Calculated properties

* PbNi2Br6 (lead nickel bromide) [P-31m]: rVV10 cell volume (Z = 1) 254.0 Å³
* KYS2 (potassium yttrium sulfide) [R3m]: PET-OMAD-S (machine-learned potential) cell volume (hexagonal axes, Z = 3) 302.7 Å³
* Y2O3 (yttrium oxide) [P-42_1c]: CHGNet 0.3.0 (machine-learned potential) cell volume (Z = 4) 372.7 Å³, volume per atom 18.64 Å³
* Cs2BaCd2O4 [C2/m]: DFT-PBEsol cell volume 395.3 Å³, number of formula units Z 2
* SrSc2FeO6 (strontium scandium iron oxide) [R-3]: PET-OMat-S (machine-learned potential) cell volume (hexagonal axes, Z = 3) 404.9 Å³
* BaSrBi2NiTe2O12 [R3]: hybrid DFT (HSE06) cell volume (hexagonal axes) 755.3 Å³, number of formula units Z 3
* SnCdO2 (tin cadmium oxide) [P2_1/m]: DFT-PBEsol cell volume (Z = 2) 135.2 Å³
* WOCl3 [P4_2/n]: r2SCAN+rVV10 cell volume 867.6 Å³, number of formula units Z 8
* intermetallic ScPtGaAl [C2/m]: DFT (r2SCAN) cell volume (Z = 4) 273.0 Å³
* MgZnO2 (magnesium zinc oxide) [P3m1]: WC cell volume 47.40 Å³, number of formula units Z 1
* zinc-blende AlP [F-43m]: PET-OMat-S+D3(BJ) (machine-learned potential) cell volume 162.1 Å³, number of formula units Z 4, volume per atom 20.26 Å³
* GaCuS2 [P3m1]: BLYP cell volume 76.19 Å³, number of atoms in the cell 4, volume per atom 19.05 Å³
* Ru2Si (ruthenium silicide) [Pnma]: DFT (r2SCAN) cell volume (Z = 4) 155.8 Å³
* Au8PbGe3 [P-4m2]: DFT (r2SCAN) cell volume (Z = 1) 246.0 Å³, volume per atom 20.50 Å³
* CaTa2O4 (calcium tantalum oxide) [Pmm2]: DFT (r2SCAN) cell volume 175.0 Å³, number of formula units Z 2
* Ga2PSb [R3m]: DFT-PBEsol cell volume (hexagonal axes) 290.5 Å³, number of atoms in the cell 12
* PbCdSn2Se4 (lead cadmium tin selenide) [C2/m]: HISS+SOC cell volume 428.1 Å³, number of formula units Z 2
* Al4Ga4Sb5As3 [P3m1]: DFT-PBE cell volume 442.2 Å³, number of formula units Z 1
* Ba2P (barium phosphide) [R-3m]: optB86b-vdW cell volume (hexagonal axes, 9 atoms) 431.0 Å³
* Hg2TlAs2 (mercury thallium arsenide) [R-3m]: rev-vdW-DF2 cell volume (hexagonal axes) 401.1 Å³, number of formula units Z 3
* Sb7O5F11 [C2]: PET-OMAD-S (machine-learned potential) cell volume 678.9 Å³, number of atoms in the cell 46, volume per atom 14.76 Å³
* intermetallic VCr7 [I4/mmm]: DFT (r2SCAN) cell volume 184.3 Å³, number of formula units Z 2
* GaAl4As5 (gallium aluminum arsenide) [I-4]: AM05 cell volume 459.4 Å³, number of atoms in the cell 20
* GaPTe3Se [P1]: DFT-PBEsol cell volume 176.5 Å³, number of formula units Z 1, volume per atom 29.41 Å³
* Sr2H2BrCl [P4mm]: PET-OMAD-S (machine-learned potential) cell volume 119.3 Å³, number of atoms in the cell 6
* V2OF5 [P1]: r2SCAN+U cell volume 100.1 Å³, number of atoms in the cell 8, volume per atom 12.51 Å³
* Ca2TiGeN4 [I-4]: PET-OMAD-S+D3(BJ) (machine-learned potential) (remark: doubtful: the cell's symmetry or starting geometry may have kept it from a lower structure) cell volume 209.8 Å³, number of atoms in the cell 16, volume per atom 13.11 Å³
* Hf2ZrRuN4 (hafnium zirconium ruthenium nitride) [Pmmm]: PET-MAD-S 1.6 (machine-learned potential) cell volume (8 atoms) 90.23 Å³, volume per atom 11.28 Å³
* LiCuS (lithium copper sulfide) [P4/nmm]: DFT-PBE cell volume (6 atoms) 87.94 Å³, volume per atom 14.66 Å³
* Sn3S4Se2 [R3]: DFT (LDA) (remark: doubtful: it relaxed to a cell whose proportions differ from the given one's by over 8%) cell volume (hexagonal axes) 614.2 Å³, number of formula units Z 3
* intermetallic Mg7Zn [Fm-3m]: PET-MAD-S 1.6 (machine-learned potential) cell volume 688.3 Å³, number of atoms in the cell 32
* CrB-type VB [Cmcm]: DFT-PBE cell volume 72.60 Å³, number of formula units Z 4